First-principles data

- hexagonal Gd2O2S in No. 164: GGA-PBEsol conventional cell volume (Z = 1) 83.36 Å³, volume per atom 16.67 Å³
- Al5As2GaP4 in No. 8: MACE-MPA-0 (machine-learned potential) conventional cell volume 517.0 Å³, number of atoms in the cell 24, volume per atom 21.54 Å³
- AgAlGa4Se8 in No. 111: r²SCAN conventional cell volume 350.7 Å³, number of atoms in the cell 14
- Al2BaO6Zr in No. 121: r²SCAN conventional cell volume 214.5 Å³, number of atoms in the cell 20
- rhombohedral O3V2: rVV10 conventional cell volume (hexagonal axes) 301.5 Å³, number of atoms in the cell 30
- GaPt4Y4 in No. 12: SevenNet-0 (machine-learned potential) conventional cell volume 392.7 Å³, number of atoms in the cell 18
- Li2Zn in No. 63: HSE conventional cell volume (12 atoms) 193.0 Å³, volume per atom 16.09 Å³
- In2IrZn in No. 136: r²SCAN conventional cell volume (16 atoms) 335.5 Å³, volume per atom 20.97 Å³
- BiCu3Se4 in No. 12: PET-OMAD-S (machine-learned potential) conventional cell volume (Z = 2) 315.1 Å³
- TlInS2-II in R-3m: PET-MAD-S 1.6 (machine-learned potential) conventional cell volume (hexagonal axes) 291.3 Å³, number of atoms in the cell 12
- pyrochlore O7V2Y2: r2SCAN+rVV10 conventional cell volume 991.8 Å³, number of atoms in the cell 88
- D03-ordered AlFe3: r²SCAN conventional cell volume (16 atoms) 193.2 Å³
- AgF2 in No. 14: r²SCAN conventional cell volume 88.25 Å³, number of formula units Z 2
- Au2Hg2Pb in No. 139: r²SCAN conventional cell volume (10 atoms) 231.8 Å³
- BaZn(CO3)F2 in P63/m: r²SCAN conventional cell volume (Z = 2) 200.2 Å³
- InScZr4 in No. 65: HSE conventional cell volume 278.7 Å³, number of atoms in the cell 12